First-principles data

MgY2Rh3 (P-3m1) by DFT-r2SCAN -> unit cell volume (Z = 2) 219.2 Å³
tetragonal LiInS2 (lithium indium sulfide) (P-4m2) by DFT-PBEsol -> unit cell volume 88.83 Å³, number of atoms in the cell 4